DFT results

Crystal  Symmetry  Case  Theory  Remark  ω$_{max}$(Γ) [cm⁻¹]  measured
LuWO4  P-1  -  r2SCAN+U  without LO-TO splitting  839  -
hexagonal HSY  P6$_3$/mmc  (11$\bar{2}$0)-plane biaxial strain: +2%, cell clamped out of plane  r2SCAN  without LO-TO splitting  1167  -
tetragonal Hf$_2$Sb$_3$Sn  P$\bar{4}$m2  -  PET-OMat-S (machine-learned potential)  without LO-TO splitting  186  -
rhombohedral PbPd$_5$  R32  -  PBEsol  without LO-TO splitting  197  -
ScHfCu  I4mm  -  PBEsol  without LO-TO splitting  196  -
rhombohedral BrClCsO$_8$Rb  R3m  -  MACE-MPA-0+D3(BJ) (machine-learned potential)  without LO-TO splitting  1019  -
trigonal Se  P3121  +3.38% shear strain between [0001] and [1-100]  PET-MAD-S 1.6+D3(BJ) (machine-learned potential)  without LO-TO splitting  221  unstrained Se (trigonal, P3121): highest zone-centre phonon 29.5 meV (A1 mode, Raman)
trigonal Pb$_3$Se$_5$TeZn$_3$  P3m1  cell parameters taken from Zn$_3$Hg$_3$Se$_5$Te  r2SCAN  without LO-TO splitting  248  -